DFT results

The (010) face of orthorhombic WNbO4 (tungsten niobium oxide) (space group Cmmm) (7.0 Å thick film) was studied in GGA-PBE, where its electronic DOS in a window of about ±0.2 eV centered on the Fermi energy equals 0.464 states/eV per atom.